DFT results

compound; space group; method; cell volume V [Å³]; number of formula units Z
Al3N2As; P3m1; r2SCAN meta-GGA; 82.05; 1